First-principles data

We ran DFT (PBEsol) on SiGe₅C₆ (P31m) and found that its conventional cell volume (Z = 1) is 139.4 Å³ and its volume per atom is 11.61 Å³. When AlSrSiH (P3m1) is calculated with r2SCAN+D3(BJ), the conventional cell volume is 75.11 Å³, the number of atoms in the cell is 4 and the volume per atom is 18.78 Å³. We ran r2SCAN meta-GGA on the Li-Cu-Ag compound Li₂Cu₃Ag (R-3m) and found that its conventional cell volume (hexagonal axes, 18 atoms) is 264.2 Å³. We ran r2SCAN meta-GGA on K2Na2NbW3O12 (Pmm2) and found that its conventional cell volume (20 atoms) is 240.6 Å³.